1. Ag3Cu4Ni (P2/m): SevenNet-0 (machine-learned potential) unit-cell volume 113.0 Å³, number of atoms in the cell 8
2. HgMg3Se5Zn (R3m): DFT (PBEsol) conventional cell volume (hexagonal axes) 778.4 Å³, number of formula units Z 3, volume per atom 25.95 Å³
3. AgAuSc (I4mm): DFT (LDA) unit cell volume 104.2 Å³, number of atoms in the cell 6
4. InN5Zr3 (C2/m): DFT (r2SCAN) unit cell volume (Z = 16) 1953 Å³
5. AuMnSn2 (P-3m1): DFT (r2SCAN) volume of the conventional unit cell 87.76 Å³, number of formula units Z 1, volume per atom 21.94 Å³
6. C2CdN2Se2 (P2_1/c): r2SCAN+D3(BJ) unit cell volume (Z = 2) 281.1 Å³
7. ordered Hf0.5Zr0.5Au (P4mm): LAK cell volume 82.06 Å³, number of atoms in the cell 4
8. boron phosphide (P6_3/mmc): r2SCAN+rVV10 volume of the unit cell 64.90 Å³, number of atoms in the cell 4, volume per atom 16.22 Å³
9. Ta5Ni2Ge3 (P21/m): DFT (r2SCAN) volume of the unit cell 308.6 Å³, number of formula units Z 2
10. bcc tantalum: optB86b-vdW cell volume V 35.94 Å³, number of atoms in the cell 2, volume per atom 17.97 Å³
11. Cd5ZnS4Se2 (Cm): hybrid DFT (HSE06) volume of the unit cell (24 atoms) 614.3 Å³
12. CaF4Pb (R-3m): DFT (PBE) cell volume V (hexagonal axes, 18 atoms) 287.2 Å³, volume per atom 15.95 Å³